Calculated properties

Formula  Symmetry  Theory  Result
W<sub>2</sub>SSe<sub>3</sub>  C2/m  r2SCAN+D3(BJ)  volume of the conventional unit cell 477.6 Å³; number of formula units Z 4; volume per atom 19.90 Å³
Mg3FeO4  Pm-3m  r2SCAN+U  unit-cell volume 76.56 Å³; number of formula units Z 1